First-principles data

At the DFT (r2SCAN) level, the hafnium copper germanide HfCuGe in Pnma shows a resistivity times mean free path along worst axis of 25.1 ×10⁻¹⁶ Ω m².

According to DFT (r2SCAN), the tantalum cobalt silicide Ta₄CoSi in P4/mcc has a states at the Fermi level per eV per atom of its element (Ta 5d) of 0.79, a states at the Fermi level per eV per atom of its element (Co 3d) of 0.55 and a states at the Fermi level per eV per atom of its element (Si 3p) of 0.067.

At the PBEsol+DMFT level, Zr₄Nb₄SiGe₃ in I4mm shows a largest lasting moment of a d shell in the paramagnet of 0.098 μB, a largest instantaneous moment of a d shell of 1.712 μB and a mass enhancement of the quasiparticles of 1.047.

According to hybrid DFT (HSE06), Pm(Cd) in CdAlSbS in R3m (remark: 4f levels left out) has a transition level above valence band (+1/0) of 1.02 eV and a transition level below conduction band (+1/0) of 0.02 eV.

According to DFT-PBEsol, Rh in Fm-3m (+2% uniaxial strain along [110]) has a density of states within about 0.2 eV of the Fermi level of 1.319 states/eV per atom, a mean Fermi velocity of 6.047 10⁵ m/s, an energy relative to the unstrained cell of 7.359 meV/atom and a uniaxial stress, positive in tension of 8.324 GPa.

At the r2SCAN+rVV10 level, the cesium sodium tin bromide CsNaSnBr₆ in P312 shows a nearest neighbours (Sn–Br) of 2.63 Å, a nearest neighbours (Na–Br) of 2.91 Å and a nearest neighbours (Cs–Br) of 3.56 Å.

According to r2SCAN with spin–orbit coupling, intermetallic MoNi₂Rh₂ in C2/m has a spin magnetisation of 0.16 T.

At the r2SCAN+rVV10 level, PbSnPoSe in R3m shows an energy above hull of 36 meV/atom, a cohesive energy of 3.30 eV/atom, a density of 8.08 g/cm³ and a formation energy with spin-orbit coupling of -0.294 eV/atom.